## bilayer with MoSSe on top of WSSe
r2SCAN+rVV10 results
areal binding energy: 17.78 meV/Å²
interlayer separation: 3.569 Å
interface dipole Δ: 0.024 eV

## WTeS on HfSSe
r2SCAN+rVV10 results
areal binding energy: 15.7 meV/Å²
interlayer separation: 3.40 Å
interface dipole Δ: -0.00778 eV

## bilayer with PbBi2Te4 on top of ZrSeS
r2SCAN+rVV10 results
areal binding energy: 13.40 meV/Å²
interlayer separation: 3.462 Å
interface dipole Δ: -0.122 eV

## bilayer with PtS2 on top of WSeTe
r2SCAN+rVV10 results
areal binding energy: 16.20 meV/Å²
interlayer separation: 3.644 Å
interface dipole Δ: 0.181 eV

## bilayer with SnS on top of W0.5Mo0.5S2
r2SCAN+rVV10 results
areal binding energy: 19.3 meV/Å²
interlayer separation: 3.33 Å
interface dipole Δ: -0.118 eV

## bilayer with WTe2 on top of WSi2N4
r2SCAN+rVV10 results
areal binding energy: 19.20 meV/Å²
interlayer separation: 3.61 Å
interface dipole Δ: 0.143 eV

## bilayer with W0.75Mo0.25Se2 on top of HfS2
r2SCAN+rVV10 results
areal binding energy: 15.7 meV/Å²
interlayer separation: 3.44 Å
interface dipole Δ: -0.0716 eV

## bilayer with HfSe2 on top of WTe2
r2SCAN+rVV10 results
remark: unreliable, as it has next to no gap
areal binding energy: 15.8 meV/Å²
interlayer separation: 3.66 Å
interface dipole Δ: 0.145 eV

## BiOI on PtSe2
r2SCAN+rVV10 results
areal binding energy: 12.63 meV/Å²
interlayer separation: 3.611 Å
interface dipole Δ: -0.112 eV

## bilayer with PbI2 on top of PtSe2
r2SCAN+rVV10 results
areal binding energy: 10.92 meV/Å²
interlayer separation: 3.607 Å
interface dipole Δ: -0.102 eV

## bilayer with CaI2 on top of MgAl2S4
r2SCAN+rVV10 results
areal binding energy: 9.38 meV/Å²
interlayer separation: 3.69 Å
interface dipole Δ: 0.00508 eV

## bilayer with PbFI on top of WSi2N4
r2SCAN+rVV10 results
areal binding energy: 14.31 meV/Å²
interlayer separation: 3.546 Å
interface dipole Δ: 0.029 eV